Simulation summary

Q: What does DFT (r2SCAN) give for Mg5Rh4Au intermetallic (space group P4/mmm)?
A: The states at the Fermi level per eV per atom of its element (Rh 4d) is 0.52 and the states at the Fermi level per eV per atom of its element (Au 5d) is 0.036.